Computed values

C12H10Cl2HgN2O4 (P-1) by r2SCAN+rVV10 and r2SCAN => centre of the most intense infrared absorption band 2868 1/cm, integrated molar absorption coefficient of the strongest IR band 10790 km/mol, total integrated IR intensity 18108 km/mol, highest LO frequency of the IR-active modes 3193 1/cm
K6MnTe4 (P63mc) by r2SCAN+rVV10 and HSE06 => centre of the most intense infrared absorption band 114 1/cm, integrated molar absorption coefficient of the strongest IR band 200 km/mol, total integrated IR intensity 977 km/mol, highest LO frequency of the IR-active modes 189 1/cm
Sr2InReO6 (P21/c) by PBEsol+U => centre of the most intense infrared absorption band 585 1/cm, integrated molar absorption coefficient of the strongest IR band 1679 km/mol, total integrated IR intensity 9886 km/mol, highest LO frequency of the IR-active modes 688 1/cm
LiV2O5 (Pmn21) by r2SCAN+U and HSE06 => centre of the most intense infrared absorption band 594 1/cm, integrated molar absorption coefficient of the strongest IR band 2455 km/mol, total integrated IR intensity 6403 km/mol, highest LO frequency of the IR-active modes 1079 1/cm